First-principles data

At the LDA (VWN) level, 1T-tantalum disulfide shows a calculated energy band gap of 0.00 eV.
At the hybrid DFT (HSE06) level, tetragonal AlY$_2$LiO (space group P4/mmm) shows a calculated energy band gap of 0.00 eV.
At the r²SCANh level, orthorhombic GaCsTe$_2$ (space group Ama2) shows a calculated energy band gap of 2.30 eV.
According to DFT (r2SCAN), La2NiRuO6 (space group P21/c) has a calculated energy band gap of 0.22 eV.
According to hybrid DFT (HSE06), KDyMgBr6 (space group P-31c) (remark: 4f levels left out) has a calculated energy band gap of 5.58 eV.
According to hybrid DFT (HSE06), orthorhombic Bi$_2$Sr$_2$O$_5$ (space group Pnma) has a calculated energy band gap of 3.20 eV.
According to DFT (r2SCAN), monoclinic Mo$_2$Ti$_2$C$_3$ (space group C2/m) (keeping the Ti$_2$Cr$_2$C$_3$ lattice) has a calculated energy band gap of 0.00 eV.
According to hybrid DFT (HSE06), trigonal thallium aluminum sulfate (space group P$\bar{3}$m1) has a calculated energy band gap of 6.67 eV.
According to r²SCAN+rVV10, Na3NdEr2Te6 (space group C2/m) (remark: 4f levels left out) has a calculated energy band gap of 1.43 eV.
At the DFT (r2SCAN) level, tetragonal Tc$_5$CrTi$_4$ (space group P4/mmm) shows a calculated energy band gap of 0.00 eV.
At the hybrid DFT (HSE06) level, Bi5O7Br (space group Cmce) shows a calculated energy band gap of 3.95 eV.
According to DFT (r2SCAN), rhombohedral RbNpAs$_2$O$_8$ (space group R$\bar{3}$) has a calculated energy band gap of 1.21 eV.
According to DFT (r2SCAN), TiFeIrGe (space group F-43m) has a calculated energy band gap of 0.00 eV.
According to HSEsol+SOC, rhombohedral IrCoSi$_4$ (space group R$\bar{3}$m) has a calculated energy band gap of 0.00 eV.
At the revPBE level, Gd4GaSbS9 (space group Aea2) shows a calculated energy band gap of 1.46 eV. As measured, Gd4GaSbS9 (Aea2) has a band gap of 2.41 eV (orthorhombic).
At the hybrid DFT (HSE06) level, Ca3AsBr2Cl (space group P4/mmm) shows a calculated energy band gap of 2.51 eV.
According to DFT (PBEsol), a (11$\bar{2}$0)-oriented trigonal Hf$_4$CN$_3$ surface (space group P$\bar{3}$m1) (7.9 Å thick film) has a calculated energy band gap of 0.00 eV.
According to r²SCAN+rVV10, HfZr3S4Se4 (space group P3m1) has a calculated energy band gap of 0.89 eV.
At the hybrid DFT (HSE06) level, USn2F8 (space group C2/m) shows a calculated energy band gap of 3.51 eV.
According to r²SCAN+rVV10, monoclinic Zn$_2$AgNaBr$_6$ (space group C2/c) has a calculated energy band gap of 2.64 eV.
According to hybrid DFT (HSE06), Eu2TiSbO7 (space group Ima2) has a calculated energy band gap of 0.00 eV.
At the HSEsol level, orthorhombic lead(II) chloride shows a calculated energy band gap of 4.70 eV. In the lab, PbCl2 (Pnma) shows a band gap of 4.88 eV (orthorhombic, 298 K).
At the hybrid DFT (HSE06) level, trigonal MnLa$_6$Ge$_2$S$_{14}$ (space group P3) shows a calculated energy band gap of 2.55 eV.
At the hybrid DFT (HSE06) level, hexagonal Ta$_6$Ba$_3$Si$_4$O$_{26}$ (space group P$\bar{6}$2m) shows a calculated energy band gap of 4.65 eV.